{"compound": "anorpiment (diarsenic trisulfide)", "space_group": "P-1, No. 2", "system": "oxygen incorporated on the sulfur sublattice, 2i position, fractional coordinates 0.24, 0.38, 0.25", "method": "r2SCAN+rVV10 with HSE06 band edges", "transition level (0/2-) above Ev [eV]": 2.49, "transition level (0/2-) below Ec [eV]": 0.15}
{"compound": "orthorhombic Ba4MnTaO8", "space_group": "Cmmm, No. 65", "system": "(010) facet, outermost layer Ba2O2, subsurface MnTaO4", "method": "r2SCAN+U", "surface energy [J/m2]": 0.50}
{"compound": "cubic Mg3HgTe4", "space_group": "P-43m, No. 215", "method": "HSEsol", "magnetic moment per atom [μB/atom]": 0.00}
{"compound": "monoclinic Ba8In8O19", "space_group": "Cm, No. 8", "method": "PBE0", "remark": "without LO-TO splitting", "maximum zone-center phonon frequency (no LO-TO splitting) [cm-1]": 654}
{"compound": "triclinic BeSc6Br10", "space_group": "P-1, No. 2", "method": "r2SCAN+rVV10", "electron effective mass m* [m_0]": 1.90}
{"compound": "trigonal Pb2Bi2Te5", "space_group": "P-3m1, No. 164", "method": "r2SCAN+rVV10", "remark": "may be too low, without LO-TO splitting", "maximum phonon frequency [cm-1]": 139}
{"compound": "quartz (silicon dioxide)", "space_group": "P3221, No. 154", "system": "sulfur incorporated on the oxygen sublattice adjacent to nitrogen incorporated on the oxygen sublattice", "method": "r²SCAN", "remark": "the host may rearrange around N_O–S_O(+2)", "double donor level (2+/+) above Ev [eV]": 0.41}
{"compound": "MnFe(PO4)2", "space_group": "P21/m", "method": "HSE", "ion-clamped dielectric constant": 3.59, "refraction index": 1.90, "double refraction": 0.124, "reflectance in the transparent region below the gap": 0.096, "electronic polarizability [Å³ per formula unit]": 15.1}
{"compound": "orthorhombic Mo2CoIr5", "space_group": "Amm2, No. 38", "method": "r²SCAN", "DOS at EF with SOC [per eV per atom]": 0.64}
{"compound": "tetragonal LaPdSi", "space_group": "I41md, No. 109", "method": "r²SCAN", "superconducting pairing gap [meV]": 0.67, "spread in the pairing gap Δ [%]": 42, "λL [nm]": 83, "coherence length [nm]": 68, "electronic specific heat coefficient γ including electron-phonon enhancement [mJ/(K² mol of formula units)]": 7.4, "density of states at the Fermi level for both spins [per eV per atom]": 0.61}
{"compound": "monoclinic Mg4Ag2Au3", "space_group": "C2/m, No. 12", "method": "r²SCAN", "ε″ (interband, 3 eV)": 5.1, "ε″ (interband, 5 eV)": 3.5}
{"compound": "rhombohedral Mg3MoO6", "space_group": "R3, No. 146", "method": "HSE", "calculated minimum direct band gap [eV]": 4.02, "calculated electronic band gap Eg with SOC included [eV]": 3.83}
{"compound": "RbVSe2", "space_group": "I-4m2", "method": "SevenNet-0 (machine-learned potential)", "mean atomic volume [Å3/atom]": 29.3}
{"compound": "cubic Cs2SiH6", "space_group": "Fm-3m, No. 225", "system": "+2% [001] uniaxial strain", "method": "LDA", "direction-averaged hole mass mh (harmonic mean) [m_0]": 1.451, "strain energy [meV per atom]": 0.403, "σ_uniaxial (tensile > 0) [GPa]": 0.481}
{"compound": "half-Heusler ScPdSb", "space_group": "F-43m", "method": "HSE06 with spin–orbit coupling", "intrinsic Seebeck coefficient at 300 K with DOS scattering [μV/K]": 633, "intrinsic Seebeck coefficient at 600 K with DOS scattering [μV/K]": 328, "intrinsic Seebeck coefficient at 900 K with DOS scattering [μV/K]": 229}
{"compound": "monoclinic Cs2RbSrSiS4I", "space_group": "P21/c, No. 14", "system": "temperature: 300", "method": "Boltzmann equation in r2SCAN", "average lattice thermal conductivity at 300 K (r2SCAN) [W m⁻¹ K⁻¹]": 0.27, "smallest principal value of the lattice thermal conductivity tensor at 300 K from the Boltzmann transport equation with r²SCAN [W m⁻¹ K⁻¹]": 0.22, "κL,max/κL,min at 300 K (r2SCAN, BTE)": 1.36, "average relative linewidth ⟨Γ/ω⟩ at 300 K from the r2SCAN phonon Boltzmann equation [%]": 4.82, "ratio of coherence conductivity κc to total lattice thermal conductivity κL at 300 K (BTE with the r2SCAN functional) [%]": 46.74}